Computed values

r2SCAN with spin–orbit coupling predicts that Cs2HgBrCl3 in Immm has a valence spin splitting of 0.00 meV, a valence spin splitting coefficient α of 0.00 eV Å, a conduction spin splitting of 0.00 meV and a conduction spin splitting coefficient α of 0.00 eV Å.